linear response in PBEsol gives Nb2TcB2 (niobium technetium boride) (P4/mbm, tetragonal) a total EPC strength of 0.50.

linear response in r2SCAN predicts that ThRh2Ge2 (thorium rhodium germanide) (P4/nmm, tetragonal) has a total EPC strength of 0.71.

linear response in PBEsol gives Li2PdIn intermetallic (F-43m, cubic) a total EPC strength of 0.37.

linear response in PBEsol predicts that Mg2AlB6 (magnesium aluminum boride) (P6/mmm, hexagonal) has a total EPC strength of 0.41.

linear response in PBEsol gives ThBi2 intermetallic (P4/nmm, tetragonal) a total EPC strength of 0.27.

linear response in PBEsol predicts that Ti2InN (titanium indium nitride) (R-3m, rhombohedral) has a total EPC strength of 0.59.

linear response in PBEsol predicts that Li3Al2 intermetallic (R-3m, rhombohedral) has a total EPC strength of 0.26.

linear response in r2SCAN predicts that ThBi3 intermetallic (Pm-3m, cubic) has a total EPC strength of 1.09.

linear response in PBEsol gives ZrBeB (P63/mmc) a total EPC strength of 0.42.

linear response in PBEsol gives Ba2N (R-3m) a total EPC strength of 0.54.

linear response in r2SCAN gives Ti2TcIn intermetallic (P4/mmm, tetragonal) a total EPC strength of 0.19.

linear response in PBEsol gives NbCoP2 (niobium cobalt phosphide) (P6_3/mmc, hexagonal) a total EPC strength of 0.26.

linear response in PBEsol predicts that BaCdGe (barium cadmium germanide) (P-6m2, hexagonal) has a total EPC strength of 0.39.

linear response in PBEsol gives ScGe2 (scandium germanide) (Cmcm, orthorhombic) a total EPC strength of 0.43.

linear response in PBEsol gives RaPdHg intermetallic (P-62m, hexagonal) a total EPC strength of 0.42.

linear response in PBEsol predicts that LiCaAl intermetallic (Imma, orthorhombic) has a total EPC strength of 0.33.